First-principles data

r²SCAN+U+rVV10 run on LiVCl4 (space group P-1) finished: mean Bader basin volume (Li) = 3.4 Å³, mean Bader basin volume (V) = 9.3 Å³, mean Bader basin volume (Cl) = 28.1 Å³
r²SCAN+rVV10 run on C26H22Cu3N8O10 (space group P-1) finished: mean Bader basin volume (Cu) = 12.4 Å³, mean Bader basin volume (C) = 8.9 Å³, mean Bader basin volume (O) = 17.3 Å³, mean Bader basin volume (N) = 12.9 Å³, mean Bader basin volume (H) = 5.1 Å³
r²SCAN run on Gd2MgRhO6 (space group P21/c) finished: mean Bader basin volume (Gd) = 13.9 Å³, mean Bader basin volume (Mg) = 4.4 Å³, mean Bader basin volume (Rh) = 10.6 Å³, mean Bader basin volume (O) = 12.2 Å³
r²SCAN+rVV10 run on Y6GeTe3S2 (space group C2/m) finished: mean Bader basin volume (Y) = 16.4 Å³, mean Bader basin volume (Ge) = 34.3 Å³, mean Bader basin volume (Te) = 39.2 Å³, mean Bader basin volume (S) = 28.5 Å³
r²SCAN run on Rh4NbMg3 (space group Pmmm) finished: mean Bader basin volume (Mg) = 5.2 Å³, mean Bader basin volume (Nb) = 12.8 Å³, mean Bader basin volume (Rh) = 23.2 Å³
r²SCAN run on Ag2Pd15Y2 (space group R-3m) finished: mean Bader basin volume (Y) = 15.7 Å³, mean Bader basin volume (Pd) = 17.1 Å³, mean Bader basin volume (Ag) = 17.0 Å³
r²SCAN run on GaZnFe14 (space group Cmmm) finished: mean Bader basin volume (Fe) = 11.8 Å³, mean Bader basin volume (Zn) = 12.1 Å³, mean Bader basin volume (Ga) = 13.2 Å³
r²SCAN+rVV10 run on Au3K3Cl8 (space group C2/c) finished: mean Bader basin volume (K) = 22.2 Å³, mean Bader basin volume (Au) = 21.6 Å³, mean Bader basin volume (Cl) = 29.6 Å³
r²SCAN run on LaWN3 (lanthanum tungsten nitride) (space group Amm2) finished: mean Bader basin volume (La) = 18.1 Å³, mean Bader basin volume (W) = 9.8 Å³, mean Bader basin volume (N) = 12.7 Å³
r²SCAN+U run on CrMnCoO4 (space group P4122) finished: mean Bader basin volume (Co) = 11.2 Å³, mean Bader basin volume (Mn) = 7.7 Å³, mean Bader basin volume (Cr) = 7.6 Å³, mean Bader basin volume (O) = 11.9 Å³
r²SCAN run on Sc6Ge2BiTe3 (space group C2/m) finished: mean Bader basin volume (Sc) = 12.2 Å³, mean Bader basin volume (Ge) = 33.2 Å³, mean Bader basin volume (Bi) = 38.3 Å³, mean Bader basin volume (Te) = 38.4 Å³
r²SCAN+U run on Ce4Pu3O12 (space group P-1) finished: mean Bader basin volume (Ce) = 17.3 Å³, mean Bader basin volume (Pu) = 17.3 Å³, mean Bader basin volume (O) = 14.5 Å³
r²SCAN+rVV10 run on Fr8Sb2Te (space group Immm) finished: mean Bader basin volume (Fr) = 46.4 Å³, mean Bader basin volume (Sb) = 67.1 Å³, mean Bader basin volume (Te) = 63.9 Å³
r²SCAN run on ReBa2CsO6 (space group R-3) finished: mean Bader basin volume (Cs) = 31.9 Å³, mean Bader basin volume (Ba) = 25.8 Å³, mean Bader basin volume (Re) = 8.6 Å³, mean Bader basin volume (O) = 15.4 Å³
r²SCAN run on SnNi2LaGe (space group P4/nmm) finished: mean Bader basin volume (La) = 21.2 Å³, mean Bader basin volume (Ni) = 15.5 Å³, mean Bader basin volume (Sn) = 21.7 Å³, mean Bader basin volume (Ge) = 18.9 Å³
r²SCAN run on BaRh2Sn2 (space group Fddd) finished: mean Bader basin volume (Ba) = 27.8 Å³, mean Bader basin volume (Rh) = 24.0 Å³, mean Bader basin volume (Sn) = 25.4 Å³
r²SCAN run on Cu4Au11Zn9 (space group Cmmm) finished: mean Bader basin volume (Cu) = 12.1 Å³, mean Bader basin volume (Au) = 19.5 Å³, mean Bader basin volume (Zn) = 11.5 Å³
r²SCAN+rVV10 run on Cs2Zn5(HPO4)6·4H2O (space group P-1) finished: mean Bader basin volume (Cs) = 36.6 Å³, mean Bader basin volume (Zn) = 10.3 Å³, mean Bader basin volume (H) = 1.7 Å³, mean Bader basin volume (P) = 2.8 Å³, mean Bader basin volume (O) = 16.8 Å³
r²SCAN run on ordered Rb0.5K1.5SeO3 (space group P-3) finished: mean Bader basin volume (Rb) = 26.7 Å³, mean Bader basin volume (K) = 20.2 Å³, mean Bader basin volume (Se) = 20.5 Å³, mean Bader basin volume (O) = 18.5 Å³
r²SCAN+U run on Ti8U3CaO24 (space group P-1) finished: mean Bader basin volume (Ca) = 11.8 Å³, mean Bader basin volume (U) = 15.8 Å³, mean Bader basin volume (Ti) = 6.9 Å³, mean Bader basin volume (O) = 13.8 Å³
r²SCAN run on K3LuB2O6 (space group Pnnm) finished: mean Bader basin volume (K) = 18.9 Å³, mean Bader basin volume (Lu) = 11.8 Å³, mean Bader basin volume (B) = 1.8 Å³, mean Bader basin volume (O) = 16.5 Å³
r²SCAN run on GdSr2O4 (space group Pbam) finished: mean Bader basin volume (Sr) = 16.9 Å³, mean Bader basin volume (Gd) = 14.4 Å³, mean Bader basin volume (O) = 16.1 Å³
r²SCAN run on Sn2CaO5 (space group Cmcm) finished: mean Bader basin volume (Ca) = 11.9 Å³, mean Bader basin volume (Sn) = 10.9 Å³, mean Bader basin volume (O) = 15.9 Å³
r²SCAN run on YPt7Bi2P2 (space group I4/mmm) finished: mean Bader basin volume (Y) = 12.1 Å³, mean Bader basin volume (Pt) = 20.6 Å³, mean Bader basin volume (Bi) = 24.2 Å³, mean Bader basin volume (P) = 15.0 Å³
r²SCAN+rVV10 run on CdTlAsTe3 (space group P21/m) finished: mean Bader basin volume (Tl) = 31.3 Å³, mean Bader basin volume (Cd) = 21.0 Å³, mean Bader basin volume (As) = 21.3 Å³, mean Bader basin volume (Te) = 38.0 Å³
r²SCAN+rVV10 run on CsPd2Bi (space group Pmmn) finished: mean Bader basin volume (Cs) = 39.8 Å³, mean Bader basin volume (Pd) = 24.2 Å³, mean Bader basin volume (Bi) = 31.8 Å³
r²SCAN run on InRh4La2Ge3 (space group P-4m2) finished: mean Bader basin volume (La) = 21.1 Å³, mean Bader basin volume (Rh) = 20.4 Å³, mean Bader basin volume (In) = 17.9 Å³, mean Bader basin volume (Ge) = 17.0 Å³
r²SCAN+U run on WCe4O10 (space group I4/m) finished: mean Bader basin volume (Ce) = 14.8 Å³, mean Bader basin volume (W) = 11.7 Å³, mean Bader basin volume (O) = 12.0 Å³
r²SCAN run on CmSb3O9 (space group Cmcm) finished: mean Bader basin volume (Cm) = 19.4 Å³, mean Bader basin volume (Sb) = 8.9 Å³, mean Bader basin volume (O) = 13.7 Å³
r²SCAN+rVV10 run on MgCd2I6 (space group C2/m) finished: mean Bader basin volume (Mg) = 6.6 Å³, mean Bader basin volume (Cd) = 18.5 Å³, mean Bader basin volume (I) = 45.8 Å³
r²SCAN run on Ga5Zn5Ag2 (space group C2/m) finished: mean Bader basin volume (Ag) = 19.1 Å³, mean Bader basin volume (Zn) = 14.8 Å³, mean Bader basin volume (Ga) = 17.7 Å³
r²SCAN run on ZrTaAl6 (space group P4/mmm) finished: mean Bader basin volume (Zr) = 16.4 Å³, mean Bader basin volume (Ta) = 23.6 Å³, mean Bader basin volume (Al) = 15.4 Å³